Simulation summary

According to r2SCAN meta-GGA, orthorhombic CuPt (space group Pmma) has an electronic density of states near the Fermi level (within about 0.4 eV) of 0.935 states/eV per atom and a frequency of the highest optical mode at Γ in the computed cell of 229.0 1/cm.
At the r2SCAN meta-GGA level, orthorhombic MgCuAs2 (space group Fmmm) shows an interband part of Im ε(ω) at a photon energy of 0.5 eV of 51, an interband part of Im ε(ω) at a photon energy of 0.75 eV of 34, an interband part of Im ε(ω) at a photon energy of 1 eV of 29, an interband part of Im ε(ω) at a photon energy of 1.25 eV of 24, an interband part of Im ε(ω) at a photon energy of 1.5 eV of 16 and an interband part of Im ε(ω) at a photon energy of 2 eV of 7.1.
According to r2SCAN+rVV10 with HSE06 band edges, the Au(110)/Pr2O2Te(103) interface (remark: this method failed a lab check: a barrier's change between two metals on one substrate; 4f levels left out) has an n-type Schottky barrier of 1.07 eV and a p-type Schottky barrier of 1.18 eV.
At the HSE06 hybrid DFT level, cubic LiMoRuGa (space group F-43m) shows a calculated band-gap energy of 0.00 eV.
At the r2SCAN meta-GGA level, In on Si's site next to interstitial Li in diamond cubic Si (space group Fd-3m) shows a pairing energy (In_Si (q = -1) + Li_i (q = +1) ⇌ (In_Si-Li_i) (q = 0), isolated defects minus complex) of 0.54 eV.
According to r2SCAN meta-GGA, tetragonal Hf5BN4 (space group I4/m) has an orbital-resolved DOS at E_F for Hf 5d (eV⁻¹ per Hf atom) of 0.34, an orbital-resolved DOS at E_F for B 2p (eV⁻¹ per B atom) of 0.14 and an orbital-resolved DOS at E_F for N 2p (eV⁻¹ per N atom) of 0.089.
According to r2SCAN meta-GGA, tetragonal Ti2MnPd9 (space group P4/mmm) (remark: metallic, and in good metals electrons carry most of the heat) has a bulk/shear modulus ratio of 2.44, a v_l of 5.20 km/s, a transverse wave speed c_T of 2.68 km/s, an average acoustic velocity of 3.00 km/s, a Debye temperature (Θ_D) of 364 K and a minimal lattice thermal conductivity (k_min) of 0.97 W/(m K).
According to r2SCAN meta-GGA, Ti2Mn2CoRhSi2 (space group P-4m2) has a V_zz(Ti) of 0.68 ×10²¹ V/m², a η_Q(Ti) of 0.89, an absolute value of the nuclear quadrupole coupling constant of titanium of 4.05 MHz, a highest pure quadrupole resonance frequency of titanium of 0.795 MHz, a V_zz(Co) of -0.58 ×10²¹ V/m² and a η_Q(Co) of 0.00.
At the HSE06 hybrid DFT level, orthorhombic NaAg2HCl4 (space group Fmm2) shows a calculated minimum vertical gap between the valence and conduction bands of 4.50 eV and a calculated energy gap including spin-orbit interaction of 2.64 eV.
At the HSE06 hybrid DFT level, trigonal PbCu2SiS4 (space group P3_121) shows a calculated minimum vertical gap between the valence and conduction bands of 2.65 eV, a calculated energy gap including spin-orbit interaction of 1.50 eV, a mass density of 4.99 g/cc and an E_hull (compound itself excluded from the hull) of -14 meV atom⁻¹. In the lab, PbCu2SiS4 (α, trigonal) shows a band gap of 1.69 eV and a density of 5.0664 g/cm³ (calculated from X-ray cell).
According to r2SCAN meta-GGA, trigonal K2PtF6 (space group P-3m1) has a mean on-site force constant Φ_ii of K of 33 N/m, a mean on-site force constant Φ_ii of Pt of 867 N/m and a mean on-site force constant Φ_ii of F of 146 N/m.
At the HSE06 hybrid DFT level, trigonal Ba12Hf6Zr5TiO36 (space group P-3m1) shows a calculated band-gap energy of 4.21 eV.
According to r2SCAN+rVV10, monoclinic Ba4AsPCl2 (space group P2/m) has a density of states effective mass for electrons of 1.1 m_e, an effective density of states at the conduction band edge at 300 K of 2.9e+19 cm^-3, an energy of the next conduction band above the lowest one of 0.00 eV, a hole mass of 2.9 m_e, a hole density-of-states effective mass of 5.6 m_e and an effective density of states at the valence band edge at 300 K of 3.3e+20 cm^-3.
At the PET-OMAD-S (machine-learned potential) level, trigonal SrMg2As2 (space group P-3m1) (uniaxial strain ∥ [0001]: +1.5%) shows a direction-averaged lattice contribution to the thermal conductivity at 300 K of 5.972 W/(m K), a κ_ph(300 K) perpendicular to the c axis of 6.009 W/(m K), a κ_L along the c axis at 300 K of 5.899 W/(m K) and a κ_l,avg (300 K, no isotope scattering) of 6.032 W/(m K).
At the r2SCAN+rVV10 level, the 237Np Mössbauer spectrum of FrNpS2 (space group P63/mmc) shows an isomer shift at Np nuclei (NpAl2 standard) of 23 mm/s.
At the HSE06 hybrid DFT level, Tl2VSCl5 (space group I4mm) shows an average volume per atom of 26.7 Å³ per atom.